DFT results

When the silver cobalt sulfide AgCoS2 (P63/mmc, #194) is calculated with r2SCAN, the r2SCAN gap without the coupling is 0.62 eV.

We ran r2SCAN+rVV10 with HSE06 band edges on a La-on-Ca substitution (La_Ca) in intermetallic CaAgBi (P63mc, #186) and found that its transition level above valence band (+1/0) is 0.12 eV and its transition level below conduction band (+1/0) is 0.00 eV.

When the yttrium copper telluride YCuTe2 (P-3m1, #164) is calculated with HSE06, the calculated least direct gap is 1.91 eV.

When a H interstitial paired with a H interstitial (H_i–H_i) in monoclinic zirconium dioxide (P21/c, #14) is calculated with PBE0, the binding energy (positive if they attract) (H_i(+1) + H_i(+1) → H_i–H_i(+2)) is -0.12 eV, the binding energy (positive if they attract) (H_i(-1) + H_i(+1) → H_i–H_i(0)) is 0.88 eV and the binding energy (positive if they attract) (H_i(-1) + H_i(-1) → H_i–H_i(-2)) is -0.07 eV.

When ScPt3 on 3C-SiC(001) is calculated with r2SCAN with HSE06 band edges (remark: this method failed its lab check), the electron barrier is 0.81 eV and the hole barrier is 1.41 eV.

We ran r2SCAN+U on Ba3SrNiO5 (P4/nmm) and found that its lowest optical vibration is 28 cm⁻¹.

When a (10-12)-oriented surface of zinc hafnium nitride ZnHfN2 (P3m1, #156) is calculated with r2SCAN, the surface energy is 1.5 J/m2.

When Sr2CdBr6 (P-3) is calculated with r2SCAN+rVV10 shifted to the HSE06 gap, the refractive index at 589 nm (across c) is 2.05 and the refractive index at 589 nm (along c) is 1.98.

When the radium titanium oxide Ra3TiO5 (I4/mcm, #140) is calculated with r2SCAN, the calculated band gap is 3.2 eV.

We ran r2SCAN with spin–orbit coupling on electrons in SrTiF6 (Fm-3m) (remark: The electrons are so heavy that they may hop rather than move in bands, which the calculation assumes) and found that its Seebeck coefficient at 900 K (doping 1e+18 per cm³) is -883 μV/K, its Seebeck coefficient at 900 K (doping 1e+19 per cm³) is -684 μV/K, its Seebeck coefficient at 900 K (doping 1e+20 per cm³) is -486 μV/K and its Seebeck coefficient at 900 K (doping 1e+21 per cm³) is -285 μV/K.

We ran r2SCAN on the silver technetium fluoride Ag6TcF12 (R-3, #148) and found that its site moments (Ag) is -0.20 μB and its site moments (Tc) is 1.66 μB.

When BaCa2P2 (P-3m1) (at 300 K) is calculated with r2SCAN+rVV10, the lattice thermal conductivity (a) is 4.6 W/(m K), the lattice thermal conductivity (b) is 4.6 W/(m K) and the lattice thermal conductivity (c) is 3.5 W/(m K).

When C10H8BrNO2S (P-1, #2) is calculated with SevenNet-0+D3(BJ) (machine-learned potential) (remark: doubtful: it relaxed to a cell whose proportions differ from the given one's by over 8%), the lowest optical phonon at the zone centre (negative if imaginary) is -31.91 cm⁻¹.

We ran r2SCAN on Ca4Al2Sn5 (P2/m) and found that its states at the Fermi level per eV per atom of its element (Ca 3d) is 0.22, its states at the Fermi level per eV per atom of its element (Al 3p) is 0.21, its states at the Fermi level per eV per atom of its element (Sn 5s) is 0.040 and its states at the Fermi level per eV per atom of its element (Sn 5p) is 0.27.

When ScMg2Au (P4mm) is calculated with r2SCAN, the unscreened plasma energy of free electrons is 4.74 eV, the lowest plasmon is 11.79 eV, the plasmonic quality −ε1/ε2 at 633 nm is 0.61, the sunlight absorbed by an opaque piece is 36 %, the daylight through a 10 nm film is 27 % and the width of hyperbolic range is 0.00 eV.

We ran PET-OMat-S (machine-learned potential) on the mercury magnesium cadmium telluride HgMg2CdTe4 (Cm, #8) and found that its energy of mixing from HgCd3Te4 and HgMg3Te4 in the R3m structure is 0.539 meV/atom.

We ran r2SCAN+rVV10 on the cesium lanthanum dysprosium selenide Cs3LaDy2Se6 (C2/m, #12) (remark: 4f levels left out) and found that its calculated band gap is 2.2 eV.

When the cesium sodium plutonium bromide CsNaPuBr6 (P-31c, #163) is calculated with r2SCAN+rVV10, the effective density of valence states at 300 K is 1.9e+20 per cm³, the distance to the next valence band of its spin is 0.00 eV and the distance to the valence top of the other spin is 0.41 eV.

We ran OFR2 on L12 Cu3Al and found that its volume is 12 Å³/atom.

We ran r2SCAN on Cd3Zn3S2Te4 (Pm, #6) and found that its volume is 28 Å³/atom.

When PbV6O11 (Cc) is calculated with r2SCAN+U shifted to the HSE06 gap, the calculated onset above band gap is 0.08 eV, the onset of direct absorption at 10 per μm is 1.86 eV, the direct absorption at 589 nm is 17 per μm and the efficiency of an ideal solar cell 0.5 μm thick by direct absorption is 27.2 %.

We ran r2SCAN on Mg3GaSn4 (Pmmm) (+0.5% biaxial strain in the (001) plane) and found that its density of states within about 0.2 eV of the Fermi level is 0.401 states/eV per atom.

When Na substituting for Pb (site 2 of 7) in Pb7SnSe3Te5 (P1) (1 in 14) is calculated with PET-MAD-S 1.6 (machine-learned potential), the substitution energy is -1.2 eV.

We ran r2SCAN on the lithium vanadium nitride LiVN2 (I-42d, #122) and found that its lattice constant a is 4.635 Å, its lattice constant c is 8.371 Å, its density is 3.173 g/cm³ and its mean distance to the nearest neighbour is 1.877 Å.

When Zr4PtGa (I422) is calculated with PBEsol, the calculated band gap is 0.0 eV.

We ran PET-OMAD-S (machine-learned potential) on Cd5S2Se3 (R-3m, #166) (remark: without LO-TO splitting) and found that its highest zone-center phonon frequency is 245 cm-1.

When Tl3Pm2YSe6 (C2/m) is calculated with r2SCAN+rVV10 shifted to the HSE06 gap (remark: 4f levels left out), the calculated onset above band gap is 1.03 eV, the onset of direct absorption at 10 per μm is 3.46 eV, the direct absorption at 589 nm is 0.00 per μm and the efficiency of an ideal solar cell 0.5 μm thick by direct absorption is 4.9 %.

We ran r2SCAN on Co5IrAl6 (Cmmm) and found that its elastic constant (C11) is 374 GPa, its elastic constant (C12) is 74.5 GPa, its elastic constant (C13) is 117 GPa, its elastic constant (C22) is 380 GPa, its elastic constant (C23) is 117 GPa and its elastic constant (C33) is 272 GPa.

We ran r2SCAN on the cesium osmium rhodium phosphide CsOsRhP2 (I-4m2, #119) and found that its interband ε2 (3 eV) is 11 and its interband ε2 (5 eV) is 5.0.

We ran r2SCAN+rVV10 with HSE06 band edges on a F-on-Te substitution (F_Te) in lanthanum gallium telluride LaGaTe2 (P21/m, #11) (site 2e at 0.7 0.25 0.42, in the growth that favours it most) (remark: further charges may be stable) and found that its formation energy with Fermi level at valence band top (charge +1) is 1.09 eV, its formation energy with Fermi level at valence band top (charge 0) is 2.27 eV and its formation energy with Fermi level at valence band top (charge -1) is 3.33 eV.

When lanthanum(III) selenide (La2Se3) (Pnma, #62) (at 300 K) is calculated with r2SCAN+rVV10, the median free path (heat carriers) is 15 nm, the median speed (heat carriers) is 1.9 km/s and the median lifetime (heat carriers) is 8.0 ps.

We ran r2SCAN on intermetallic Ba2ZnGa2 (Immm, #71) and found that its bulk modulus is 32 GPa.